DFT results

We ran PET-OMAD-S (machine-learned potential) on ordered ZnS0.25Te0.75 (space group Amm2) and found that its volume of the unit cell (16 atoms) is 411.1 Å³.
When CaYBiSe4 (space group Pnma) is calculated with r2SCAN+rVV10, the volume of the conventional unit cell is 764.4 Å³ and the number of atoms in the cell is 28.
When WIn2B2 (space group Imm2) is calculated with MACE-MPA-0 (machine-learned potential), the unit cell volume (Z = 2) is 151.6 Å³.
When C20H10N2 (space group P-1) is calculated with r2SCAN+D4, the cell volume is 631.8 Å³, the number of formula units Z is 2 and the volume per atom is 9.873 Å³.
We ran MACE-MPA-0+D3(BJ) (machine-learned potential) on BaPbSn2O6 (space group Pmm2) and found that its cell volume is 142.2 Å³, its number of atoms in the cell is 10 and its volume per atom is 14.22 Å³.
We ran PET-OMAD-S (machine-learned potential) on Sc2SbTe (space group P4/mmm) and found that its volume of the conventional unit cell is 97.49 Å³ and its number of formula units Z is 1.
We ran rSCAN on BaSr3S4 (space group P4/mmm) and found that its unit-cell volume is 232.1 Å³ and its number of formula units Z is 1.
When Cu2Sb (space group P4/nmm) is calculated with SCAN, the cell volume (6 atoms) is 95.22 Å³.
When α-calcium fluoride is calculated with optPBE-vdW, the unit cell volume is 167.3 Å³ and the number of atoms in the cell is 12.
We ran PBE+D3(BJ) on rock-salt strontium telluride and found that its conventional cell volume is 288.8 Å³ and its number of formula units Z is 4.
When Ag2IrCl6 (space group R-3) is calculated with r2SCAN+D3(BJ)-ATM, the conventional cell volume (hexagonal axes) is 610.1 Å³ and the number of atoms in the cell is 27.
We ran vdW-DF-cx on Sr2N (space group R-3m) and found that its volume of the unit cell (hexagonal axes) is 257.5 Å³ and its number of atoms in the cell is 9.
When Re3N (space group P-6m2) is calculated with PET-OMAD-S (machine-learned potential), the conventional cell volume is 48.36 Å³ and the number of formula units Z is 1.
When NaCaIrH6 (space group I-4m2) is calculated with PBEsol, the cell volume V is 181.1 Å³, the number of formula units Z is 2 and the volume per atom is 10.06 Å³.
We ran r2SCAN on VCrSi4 (space group F222) and found that its cell volume (Z = 4) is 290.6 Å³.
We ran rVV10 on C4H5NO4S (space group P-1) and found that its unit cell volume is 297.7 Å³ and its number of formula units Z is 2.
When C6H7NBrCl (space group Pca21) is calculated with r2SCAN+rVV10, the cell volume (Z = 4) is 713.6 Å³ and the volume per atom is 11.15 Å³.
We ran r2SCAN on LaLuZrGa2 (space group I-4m2) and found that its cell volume V is 248.8 Å³ and its number of atoms in the cell is 10.
When AgCu2AsSe4 (space group I-42m) is calculated with PET-MAD-S 1.6 (machine-learned potential), the unit cell volume is 365.0 Å³ and the number of atoms in the cell is 16.
When Ga2AlP3 (space group I-4m2) is calculated with PBEsol, the unit cell volume is 242.8 Å³ and the number of formula units Z is 2.
When Al4Si2SeS (space group C2) is calculated with PET-OMAD-S (machine-learned potential), the cell volume is 358.0 Å³, the number of atoms in the cell is 16 and the volume per atom is 22.37 Å³.
When Pt13Cu2Zn5 (space group P2/m) is calculated with r2SCAN, the unit-cell volume (Z = 1) is 288.2 Å³.
We ran r2SCAN on YLaAgCu (space group F-43m) and found that its conventional cell volume is 390.3 Å³ and its number of formula units Z is 4.
When Sc2GaAl (space group Cmmm) is calculated with MACE-MPA-0 (machine-learned potential), the unit cell volume is 153.2 Å³ and the number of formula units Z is 2.
We ran HSE06+D3 on In4GeSe4 (space group Pa-3) and found that its volume of the conventional unit cell is 1905 Å³, its number of atoms in the cell is 72 and its volume per atom is 26.46 Å³.
When CuAlSiSe4 (space group I-4) is calculated with HSE12, the cell volume (Z = 2) is 320.2 Å³.
We ran WC on Fe2BC (space group Amm2) and found that its unit cell volume (Z = 2) is 61.31 Å³.
We ran r2SCAN on VAl3Ge (space group R-3m) and found that its volume of the conventional unit cell (hexagonal axes, 15 atoms) is 284.1 Å³ and its volume per atom is 18.94 Å³.
When MnFeTe2 (space group P-3m1) is calculated with PBE, the unit cell volume (4 atoms) is 80.16 Å³.
When KFe2P2 (space group I4/mmm) is calculated with r2SCAN+rVV10, the unit cell volume (10 atoms) is 191.0 Å³.
We ran PBE on FeCo2Ni (space group P4/mmm) and found that its unit cell volume (4 atoms) is 44.30 Å³.
When Ta3Ti3Ge2Si (space group P-62m) is calculated with PBEsol, the cell volume V is 141.8 Å³, the number of atoms in the cell is 9 and the volume per atom is 15.75 Å³.